Computed values

Ca2HfO4 (Pbam, no. 55)
functional: r²SCAN
volume of the conventional unit cell (Z = 2): 183.4 Å³

Y2ZrN3 (C2/m)
functional: r²SCAN
volume of the conventional unit cell (Z = 4): 326.2 Å³

Cs3Bi2I6Cl3 (P-3m1)
functional: rVV10
volume of the conventional unit cell (Z = 1): 592.8 Å³

TiMoCu4 (F-43m)
functional: GGA-PBEsol
volume of the conventional unit cell (Z = 4): 306.3 Å³

SrFeO2 (P4/mmm)
functional: LDA
volume of the conventional unit cell: 48.78 Å³
number of formula units Z: 1

CsGaO2 (Fd-3m)
functional: MACE-MPA-0 (machine-learned potential)
volume of the conventional unit cell: 624.0 Å³
number of formula units Z: 8

Ni2CuAl4 (R3m, no. 160)
functional: r²SCAN
volume of the conventional unit cell (hexagonal axes, Z = 3): 278.0 Å³

Co4AlInGaGe (Pmm2, no. 25)
functional: PET-OMat-S (machine-learned potential)
volume of the conventional unit cell: 103.2 Å³
number of formula units Z: 1
volume per atom: 12.90 Å³

Ba2HfO4 (Pbam)
functional: HSE
volume of the conventional unit cell: 234.9 Å³
number of formula units Z: 2

KRbLaYTe4 (P2/m)
functional: r²SCAN+SOC
volume of the conventional unit cell (Z = 1): 309.7 Å³

grattarolaite (Fe3O3(PO4)) (R3m)
functional: HSE
volume of the conventional unit cell (hexagonal axes): 382.1 Å³
number of atoms in the cell: 33

SrLaZn2Si2 (C2/m, no. 12)
functional: GGA-PBEsol
volume of the conventional unit cell: 1073 Å³
number of formula units Z: 8

K4Cu2Sb3Te8 (R-3m, no. 166)
functional: r²SCAN
volume of the conventional unit cell (hexagonal axes): 1687 Å³
number of formula units Z: 3

Ag4SnTe4 (I-42m)
functional: r²SCAN
volume of the conventional unit cell (18 atoms): 546.1 Å³

LaSi (P21/m)
functional: HSE03
volume of the conventional unit cell: 102.7 Å³
number of formula units Z: 2
volume per atom: 25.67 Å³

YAl3N4 (Cm, no. 8)
functional: r²SCAN+rVV10
volume of the conventional unit cell (16 atoms): 194.6 Å³
volume per atom: 12.16 Å³

MgNi4S6 (R-3)
functional: GGA-PBEsol
volume of the conventional unit cell (hexagonal axes): 468.9 Å³
number of formula units Z: 3

scheelite-type CaSeO4
functional: HSE
volume of the conventional unit cell: 300.0 Å³
number of atoms in the cell: 24
volume per atom: 12.50 Å³

Pt4Cu5Al3 (P3m1, no. 156)
functional: HSE
volume of the conventional unit cell (12 atoms): 163.3 Å³
volume per atom: 13.61 Å³

La5Pd3 (I4/mcm)
functional: r²SCAN
volume of the conventional unit cell: 896.3 Å³
number of atoms in the cell: 32

MoSSe (P63mc)
functional: r²SCAN+D3(BJ)-ATM
volume of the conventional unit cell: 116.2 Å³
number of atoms in the cell: 6

WTi3CN3 (P3m1, no. 156)
functional: GFN1-xTB (tight binding)
volume of the conventional unit cell (Z = 1): 77.41 Å³
volume per atom: 9.676 Å³

Al2Sc3N5 (C2/m, no. 12)
functional: PET-MAD-S 1.6 (machine-learned potential)
volume of the conventional unit cell: 202.4 Å³
number of formula units Z: 2
volume per atom: 10.12 Å³

Cs2KRbMg2Cd2Sb4 (Fmm2, no. 42)
functional: GGA-PBEsol
volume of the conventional unit cell: 1633 Å³
number of formula units Z: 4